Calculated properties

r2SCAN+rVV10 gives Cl3CsNi in P63/mmc a shear modulus of 12.6 GPa and a Young's modulus of 31.9 GPa.
r2SCAN predicts that Pt2RhO6 in Pnnm has a spin polarisation of a current along its best direction of 0.0 %, a largest altermagnetic splitting of 0.00 eV, a mean altermagnetic splitting of 0.000 eV and a lead of the best altermagnetic order over the best other of -8.9 meV per magnetic atom.
PBEsol gives CoGaSc in Cmcm a magnetic moment of 0.00 μB per atom.
r2SCAN+rVV10 gives As4BaCu8 in I4/m a highest plasma frequency of 4.45 eV and a ratio of the highest to the middle plasma frequency of 1.8.
HSE06@PBE predicts that AlBNP in P3m1 (uniaxial strain ε = -0.5% along [11-20]) has a computed band gap of 1.99 eV.
PBE+U gives CdMg2O4Zn in P3m1 (pressurized to 3 GPa) (remark: doubtful) a static dielectric constant of 7.9.
r2SCAN predicts that Cs2UO2Br4 in C2/m has a formation energy of -2.29 eV per atom.
r2SCAN gives B4MgMn in Cmmm a density of 3.90 g/cm³, a cohesive energy of 5.24 eV/atom and a states at Fermi level of 0.09 per eV per atom.
r2SCANh predicts that AgAsMoO6 in P212121 has a computed least direct gap of 2.77 eV and a density of 5.00 g/cm³.
r2SCAN gives HfPd4Pt4 in I4/mmm a density of 16.47 g/cm³, an energy above competing phases of 7 meV/atom, a cohesive energy of 5.57 eV/atom and a states at Fermi level of 1.11 per eV per atom.
r2SCAN gives Al8As9Zn(0001) in P3m1 a surface energy of 0.58 J/m².
WC predicts that AlGeNa in P4/nmm has a formation energy of -0.22 eV per atom.